* Ba$_5$Sb$_2$O$_2$ (C2/m): r²SCAN unit cell volume 617.4 Å³, number of atoms in the cell 18
* CeCuAsH (P-3m1): r²SCAN volume of the unit cell 130.6 Å³, number of atoms in the cell 8, volume per atom 16.33 Å³
* SrCaYBiO$_6$ (P-4n2): r²SCAN volume of the conventional unit cell (Z = 2) 290.6 Å³, volume per atom 14.53 Å³
* Li4MgP2 (Pmm2): r²SCAN cell volume 107.7 Å³, number of formula units Z 1
* MnFe$_2$Al$_3$ (P4/mmm): r²SCAN (remark: doubtful: it relaxed to a cell whose proportions differ from the given one's by over 8%) unit cell volume 78.64 Å³, number of atoms in the cell 6
* beta-H$_2$CoO$_2$: optB88-vdW cell volume V (Z = 1) 38.74 Å³
* SnPb$_2$TeO$_4$Br$_2$ (Amm2): GGA-PBEsol volume of the conventional unit cell (20 atoms) 392.1 Å³
* ordered Sb$_2$S$_{1.5}$Te$_{1.5}$ (R3m): LDA volume of the unit cell (hexagonal axes) 809.8 Å³, number of atoms in the cell 30, volume per atom 26.99 Å³
* AgCuS (Cmcm): r²SCAN conventional cell volume (Z = 4) 219.8 Å³, volume per atom 18.32 Å³
* Ti$_3$GaAlC$_2$ (P3m1): r²SCAN unit cell volume 95.48 Å³, number of formula units Z 1, volume per atom 13.64 Å³
* Hf2Si2SeS (P4mm): r²SCAN cell volume 105.1 Å³, number of atoms in the cell 6
* CdCrO$_3$ (Pnma): PBE+U volume of the unit cell 273.6 Å³, number of formula units Z 4